When ZnBe3Se4 (P-43m, no. 215) is calculated with r2SCAN, the longitudinal piezoelectric e constant maximised over direction is 0.21 C/m2, the largest longitudinal piezoelectric charge coefficient is 1.7 pC/N, the highest shear-mode piezoelectric charge coefficient is 3.0 pC/N, the magnitude of the hydrostatic piezoelectric strain constant is 0.0 pC/N, the piezoelectric voltage constant g_33 maximized over crystal orientation is 24.0 mV m/N and the largest squared electromechanical coupling coefficient for thickness vibration is 0.4 %.

When YAgS2 (P-421m, no. 113) is calculated with r2SCAN, the longitudinal piezoelectric e constant maximised over direction is 0.04 C/m2, the largest longitudinal piezoelectric charge coefficient is 0.0 pC/N, the highest shear-mode piezoelectric charge coefficient is 6.2 pC/N, the magnitude of the hydrostatic piezoelectric strain constant is 0.0 pC/N, the piezoelectric voltage constant g_33 maximized over crystal orientation is 0.1 mV m/N and the largest squared electromechanical coupling coefficient for thickness vibration is 0.0 %.

We ran r2SCAN on Mg2AsN3 (Cmc21, no. 36) and found that its longitudinal piezoelectric e constant maximised over direction is 1.82 C/m2, its largest longitudinal piezoelectric charge coefficient is 15.6 pC/N, its highest shear-mode piezoelectric charge coefficient is 17.1 pC/N, its magnitude of the hydrostatic piezoelectric strain constant is 3.7 pC/N, its piezoelectric voltage constant g_33 maximized over crystal orientation is 120 mV m/N and its largest squared electromechanical coupling coefficient for thickness vibration is 15.8 %.

When TlV5S8 (Cm) is calculated with r²SCAN and PBEsol+U, the longitudinal piezoelectric e constant maximised over direction is 0.24 C/m2, the largest longitudinal piezoelectric charge coefficient is 3.3 pC/N, the highest shear-mode piezoelectric charge coefficient is 8.0 pC/N, the magnitude of the hydrostatic piezoelectric strain constant is 1.0 pC/N, the piezoelectric voltage constant g_33 maximized over crystal orientation is 11.3 mV m/N and the largest squared electromechanical coupling coefficient for thickness vibration is 0.2 %.

When half-Heusler CePdBi is calculated with r²SCAN+rVV10 and HSE06, the longitudinal piezoelectric e constant maximised over direction is 0.18 C/m2, the largest longitudinal piezoelectric charge coefficient is 2.8 pC/N, the highest shear-mode piezoelectric charge coefficient is 4.8 pC/N, the magnitude of the hydrostatic piezoelectric strain constant is 0.0 pC/N, the piezoelectric voltage constant g_33 maximized over crystal orientation is 16.1 mV m/N and the largest squared electromechanical coupling coefficient for thickness vibration is 0.2 %.

We ran r²SCAN+U+rVV10 and HSE06 on RbMnBr3 (P63cm, no. 185) and found that its longitudinal piezoelectric e constant maximised over direction is 0.21 C/m2, its maximum e_31,f is 0.09 C/m2 and its largest energy harvesting figure of merit e_31,f²/ε is 0.08 GPa.

We ran r²SCAN+rVV10 and r²SCAN on ZrGeTeSe3 (Cmc21, no. 36) and found that its longitudinal piezoelectric e constant maximised over direction is 0.18 C/m2, its largest longitudinal piezoelectric charge coefficient is 4.9 pC/N, its highest shear-mode piezoelectric charge coefficient is 10.1 pC/N, its magnitude of the hydrostatic piezoelectric strain constant is 3.8 pC/N, its piezoelectric voltage constant g_33 maximized over crystal orientation is 52.1 mV m/N and its largest squared electromechanical coupling coefficient for thickness vibration is 0.7 %.

We ran r2SCAN on K2ThF6 (P-62m) and found that its longitudinal piezoelectric e constant maximised over direction is 0.25 C/m2, its largest longitudinal piezoelectric charge coefficient is 7.0 pC/N, its highest shear-mode piezoelectric charge coefficient is 14.1 pC/N, its magnitude of the hydrostatic piezoelectric strain constant is 0.0 pC/N, its piezoelectric voltage constant g_33 maximized over crystal orientation is 127 mV m/N and its largest squared electromechanical coupling coefficient for thickness vibration is 1.6 %.

We ran r2SCAN on GaSbO4 (I41md) and found that its longitudinal piezoelectric e constant maximised over direction is 0.11 C/m2, its largest longitudinal piezoelectric charge coefficient is 0.3 pC/N, its highest shear-mode piezoelectric charge coefficient is 0.2 pC/N, its magnitude of the hydrostatic piezoelectric strain constant is 0.2 pC/N, its piezoelectric voltage constant g_33 maximized over crystal orientation is 3.0 mV m/N and its largest squared electromechanical coupling coefficient for thickness vibration is 0.0 %.

We ran r²SCAN+rVV10 and r²SCAN on Ag2In2SeS3 (C2, no. 5) and found that its longitudinal piezoelectric e constant maximised over direction is 0.41 C/m2, its largest longitudinal piezoelectric charge coefficient is 10.8 pC/N, its highest shear-mode piezoelectric charge coefficient is 23.8 pC/N, its magnitude of the hydrostatic piezoelectric strain constant is 0.3 pC/N, its piezoelectric voltage constant g_33 maximized over crystal orientation is 113 mV m/N and its largest squared electromechanical coupling coefficient for thickness vibration is 2.1 %.